Crystal	Space group	Functional	Result
TiRh4Zn2Ge	P4/mmm	DFT (r2SCAN)	second-order elastic constant C11 324 GPa; second-order elastic constant C12 135 GPa; second-order elastic constant C13 186 GPa; second-order elastic constant C33 262 GPa; second-order elastic constant C44 94.9 GPa; second-order elastic constant C66 83.5 GPa
MgZn2S3	Cmc21	DFT (r2SCAN)	second-order elastic constant C44 26.2 GPa; second-order elastic constant C55 24.5 GPa; second-order elastic constant C66 27.4 GPa
Hf2Se3S	Pmn21	r²SCAN+rVV10	second-order elastic constant C44 6.9 GPa; second-order elastic constant C55 7.3 GPa; second-order elastic constant C66 51.4 GPa
TiV2C3	C2/m	DFT (r2SCAN)	second-order elastic constant C44 229 GPa; second-order elastic constant C55 230 GPa; second-order elastic constant C66 217 GPa; second-order elastic constant C15 -21.7 GPa; second-order elastic constant C25 19.8 GPa; second-order elastic constant C35 1.0 GPa
ZrSnSe3	C2/m	r²SCAN+rVV10	second-order elastic constant C46 -5.3 GPa
MgZnSe2	Pmn2_1	r²SCAN+rVV10	second-order elastic constant C44 19.0 GPa; second-order elastic constant C55 19.1 GPa; second-order elastic constant C66 19.5 GPa
Ag6(TeO6)(O2)	R-3	DFT (r2SCAN)	second-order elastic constant C15 4.5 GPa
SnBr2	P6_3/m	r²SCAN+rVV10	second-order elastic constant C11 22.1 GPa; second-order elastic constant C12 7.2 GPa; second-order elastic constant C13 12.6 GPa; second-order elastic constant C33 38.6 GPa; second-order elastic constant C44 14.6 GPa
MgAg6Sb	P4/mmm	DFT (r2SCAN)	second-order elastic constant C11 131 GPa; second-order elastic constant C12 57.7 GPa; second-order elastic constant C13 75.2 GPa; second-order elastic constant C33 106 GPa; second-order elastic constant C44 35.9 GPa; second-order elastic constant C66 5.0 GPa
YPtZn11	C2/m	DFT (r2SCAN)	second-order elastic constant C11 144 GPa; second-order elastic constant C12 78.8 GPa; second-order elastic constant C13 77.7 GPa; second-order elastic constant C22 158 GPa; second-order elastic constant C23 81.9 GPa; second-order elastic constant C33 160 GPa
K4P4O12·2H2O	P-1	DFT (r2SCAN)	second-order elastic constant C11 36.5 GPa; second-order elastic constant C12 17.3 GPa; second-order elastic constant C13 20.1 GPa; second-order elastic constant C22 37.4 GPa; second-order elastic constant C23 25.0 GPa; second-order elastic constant C33 43.2 GPa
Ca4Ni2RhC5	C2/m	DFT (r2SCAN)	second-order elastic constant C46 1.9 GPa
MnCoRuGe	F-43m	DFT (r2SCAN)	second-order elastic constant C11 275 GPa; second-order elastic constant C12 157 GPa; second-order elastic constant C44 124 GPa
BaCaPd2Ga2	P-3m1	DFT (r2SCAN)	second-order elastic constant C11 96.9 GPa; second-order elastic constant C12 65.3 GPa; second-order elastic constant C13 46.5 GPa; second-order elastic constant C33 53.6 GPa; second-order elastic constant C44 12.2 GPa; second-order elastic constant C14 0.9 GPa
Ba3Mg2Zn4	C2/m	DFT (r2SCAN)	second-order elastic constant C11 31.1 GPa; second-order elastic constant C12 27.3 GPa; second-order elastic constant C13 15.1 GPa; second-order elastic constant C22 36.6 GPa; second-order elastic constant C23 23.8 GPa; second-order elastic constant C33 35.9 GPa
Sc4Sb3Se	Cmmm	DFT (r2SCAN)	second-order elastic constant C11 130 GPa; second-order elastic constant C12 25.9 GPa; second-order elastic constant C13 62.6 GPa; second-order elastic constant C22 170 GPa; second-order elastic constant C23 27.2 GPa; second-order elastic constant C33 127 GPa
CdSbAt	P21/m	r²SCAN+rVV10	second-order elastic constant C44 15.0 GPa; second-order elastic constant C55 7.6 GPa; second-order elastic constant C66 7.0 GPa; second-order elastic constant C15 -6.5 GPa; second-order elastic constant C25 -3.6 GPa; second-order elastic constant C35 -4.4 GPa
Zr3PdPt2ZnAl2	Amm2	DFT (r2SCAN)	second-order elastic constant C11 161 GPa; second-order elastic constant C12 152 GPa; second-order elastic constant C13 146 GPa; second-order elastic constant C22 226 GPa; second-order elastic constant C23 104 GPa; second-order elastic constant C33 235 GPa
DyBe13	Fm-3c	DFT (r2SCAN)	second-order elastic constant C11 308 GPa; second-order elastic constant C12 17.7 GPa; second-order elastic constant C44 125 GPa
InI2	Pnna	r²SCAN+rVV10	second-order elastic constant C11 26.6 GPa; second-order elastic constant C12 8.8 GPa; second-order elastic constant C13 9.6 GPa; second-order elastic constant C22 21.6 GPa; second-order elastic constant C23 9.2 GPa; second-order elastic constant C33 22.1 GPa
C4H8N4	P21/c	r²SCAN+rVV10	second-order elastic constant C46 0.3 GPa
FeGe4P4	P1	DFT (r2SCAN)	second-order elastic constant C24 27.3 GPa; second-order elastic constant C25 -10.5 GPa; second-order elastic constant C26 -4.1 GPa; second-order elastic constant C34 -10.9 GPa; second-order elastic constant C35 8.2 GPa; second-order elastic constant C36 0.9 GPa
Eu2(CN2)Cl2	C2/m	DFT (r2SCAN)	second-order elastic constant C44 16.9 GPa; second-order elastic constant C55 28.6 GPa; second-order elastic constant C66 15.1 GPa; second-order elastic constant C15 -8.9 GPa; second-order elastic constant C25 -3.7 GPa; second-order elastic constant C35 -0.2 GPa
Na3AsS3	P2_13	DFT (r2SCAN)	second-order elastic constant C11 42.0 GPa; second-order elastic constant C12 16.8 GPa; second-order elastic constant C44 15.1 GPa